| compound | symmetry | method | result |
|---|---|---|---|
| Al₄AsP₃ | P4̄3m | LDA | cell volume V 165.1 Å³; number of formula units Z 1 |
| BaPtGa | P6̄m2 | BLYP | cell volume V (Z = 1) 86.38 Å³ |
| rutile niobium(IV) oxide | P4₂/mnm | PBE | cell volume V (Z = 2) 71.89 Å³ |
| CsIBr | Cm | HSE06 | cell volume V (12 atoms) 663.6 Å³ |